Crystal & Symmetry & Case & measured & Method & Remark & Result \\
\hline
ordered CuIn$_{0.5}$Ga$_{0.5}$S$_2$ & I-42m & mobile electrons & - & HSE06+SOC & - & maximum PF/τ at 900 K with a Seebeck coefficient of at least 100 μV/K in magnitude 8.5 ×10¹⁰ W/(m K² s) \\
cubic HoRh(111)/tetragonal BaHfN$_2$(001) interface & - & - & - & r2SCAN+rVV10 & this method failed a lab check: work of separation & W$_{sep}$ 1.64 J m-2 \\
EuTlS$_2$ & R-3m & - & - & HSE06 hybrid DFT & - & calculated min. direct gap 1.05 eV \\
GaZn$_2$AgS$_2$Se$_2$ & Cm & - & - & HSEsol & - & calculated smallest direct gap 1.321 eV \\
ordered Ga$_{0.5}$Al$_{1.5}$O$_3$ & R-3 & O self-interstitial & - & HSE06 hybrid DFT & - & (+/0) thermodynamic transition level above the valence band edge 1.45 eV; donor ionization energy (+/0) 5.44 eV; (0/2−) thermodynamic transition level above the valence band edge 3.88 eV; (0/2−) thermodynamic transition level below the conduction band edge 3.00 eV \\
HfSrSiO$_5$ (100) & C2/c & - & - & r2SCAN meta-GGA & - & specific surface energy 0.74 J m-2 \\
Pnma LaCrO3(100) on R3c ZnSnO3(11-20) & - & - & - & r2SCAN+rVV10 & - & W$_{sep}$ 3.02 J m-2; shortest nearest-neighbour distance across the interface 2.01 angstrom; interface dipole -1.53 eV \\
SnPd$_{12}$Sc$_3$ & P4/mmm & - & - & r2SCAN meta-GGA & - & CIELAB lightness 81; redness (a*) -2; color parameter b* -7; CIELAB chroma C* 8 \\
Fe$_3$PaB & Pm-3m & - & - & r2SCAN meta-GGA & - & volume per atom 12.3 Å³/atom \\
MnTeO$_3$ & Pnma & - & - & r2SCAN+U & - & volume per atom 13.1 Å³/atom \\
cubic NdS(100)/hexagonal Ru(0001) interface & - & - & - & r2SCAN+rVV10 & - & W$_{sep}$ 2.21 J m-2; shortest nearest-neighbour distance across the interface 2.79 angstrom; Φ(NdS) − Φ(Ru) -2.70 eV \\
Ga$_5$As$_2$Bi$_3$ & I-4m2 & in the Ga$_5$As$_2$Sb$_3$ lattice & - & rSCAN & - & electronic DOS in a window of about ±0.2 eV centered on the Fermi energy 0.028 states/eV per atom \\
Pd$_2$Pt & P-3m1 & +2% biaxial strain parallel to (0001) & - & SCAN & - & volume per atom 15.0 Å³/atom \\
Al- or In-site Ga at the In$_{0.5}$Al$_{0.5}$As-on-InP(001) interface & - & 2D concentration of 1.43×10¹⁴ atoms per cm² & - & r2SCAN meta-GGA & - & ΔE$_{seg}$ (InP bulk → interface) -0.03 eV; ΔE$_{seg}$ (In$_{0.5}$Al$_{0.5}$As bulk → interface) -0.07 eV; energy of partitioning from InP into In$_{0.5}$Al$_{0.5}$As 0.04 eV; band offset shift (In$_{0.5}$Al$_{0.5}$As − InP) 0.00 eV \\
AlFe$_4$Ta & F-43m & - & - & r2SCAN meta-GGA & - & zz component of the Ta electric-field-gradient tensor in its principal axis system 0.00 ×10²¹ V/m²; zz component of the Fe electric-field-gradient tensor in its principal axis system -7.80 ×10²¹ V/m²; Fe-site field-gradient asymmetry parameter 0.00; zz component of the Al electric-field-gradient tensor in its principal axis system 0.00 ×10²¹ V/m² \\
Be$_2$PN$_3$ & Cmc2$_1$ & N vacancy, 8b site (0.16, 0.17, 0.38) & - & r2SCAN with HSE06 band edges & further charges may be stable & (−/3−) thermodynamic transition level above the valence band edge 5.01 eV; (−/3−) thermodynamic transition level below the conduction band edge 1.32 eV \\
ScLaRb$_2$S$_4$ & P2/m & - & - & r2SCAN+rVV10 & - & mean Bader atomic volume of rubidium 27.5 Å^3; mean Bader atomic volume of lanthanum 20.9 Å^3; mean Bader atomic volume of scandium 10.9 Å^3; mean Bader atomic volume of sulfur 32.8 Å^3 \\
Sn$_6$Mg$_6$La & Immm & - & - & r2SCAN meta-GGA & - & intraband plasma frequency 3.35 eV; rms electron group velocity at E$_F$ 5.83 ×10⁵ m/s; ρλ 27.3 ×10⁻¹⁶ Ω m²; minimum plasma frequency 2.79 eV; maximum Drude plasma frequency 3.96 eV; resistivity–mean free path product along the best axis 20.2 ×10⁻¹⁶ Ω m² \\
CuAgSe$_4$ & P2/c & - & - & r2SCAN meta-GGA & - & zz component of the Ag electric-field-gradient tensor in its principal axis system -5.35 ×10²¹ V/m²; Ag-site field-gradient asymmetry parameter 0.49; zz component of the Cu electric-field-gradient tensor in its principal axis system -1.87 ×10²¹ V/m²; Cu-site field-gradient asymmetry parameter 0.79; Cu quadrupolar coupling constant C$_Q$ (absolute value) 9.93 MHz; frequency of the uppermost Cu NQR line 5.45 MHz \\
Ag$_2$MgSiSe$_4$ & I-4 & in the MgAg$_2$SiS$_4$ lattice & - & r2SCAN meta-GGA & - & softest optical mode frequency at q = 0 (negative if unstable) -46.30 cm-1; mean electronic dielectric constant ε$_∞$ 6.414; n$_{avg}$ (long-wavelength limit, mean over directions) 2.533; n$_e$ − n$_o$ -0.092 \\
Ti$_3$Bi$_4$O$_{12}$ & Pc & - & Ti3Bi4O12 (phase not stated): refractive index 2.59 (single crystal) & r2SCAN meta-GGA & - & refractive index for light polarized at θ = 64° from z and φ = 0° from x 2.461; refractive index for light polarized at θ = 26° from z and φ = 180° from x 2.475; refractive index n$_b$ (E ∥ b) 2.559 \\
WO$_3$ & R-3c & - & - & r2SCAN meta-GGA & - & nearest-neighbour W–O distance 1.90 angstrom \\
PtSn$_3$S$_6$Se$_2$ & P3m1 & uniaxial strain ε = +2.4% along [11-20] & - & r2SCAN+D3(BJ) & without LO-TO splitting & maximum zone-center phonon frequency (no LO-TO splitting) 353 cm-1 \\
Pb$_5$SrS$_6$ & C2/m & - & - & DFT (PBEsol) & - & conduction-band effective mass 0.21 m₀ \\